Simulation summary

[r²SCAN+U] monoclinic KCoPO4·H2O (space group Pc, #7): unit-cell volume = 220.6 Å³, number of formula units Z = 2
[DFT-r2SCAN] SrIrO3 (space group P63/mmc): conventional cell volume (Z = 2) = 134.0 Å³
[DFT-r2SCAN] orthorhombic cesium nickel scandium telluride CsNiScTe3 (space group Cmcm, #63): conventional cell volume = 798.2 Å³, number of formula units Z = 4, volume per atom = 33.26 Å³
[optB88-vdW] tetragonal intermetallic HfIn2Al (space group I-4m2, #119): unit-cell volume (Z = 2) = 166.6 Å³